First-principles data

r²SCAN+rVV10 gives CaCd₂As₂(0001) [P3̄m1]/ZnTe(111)A [F4̄3m], fit 2 an interface dipole potential of -0.298 eV.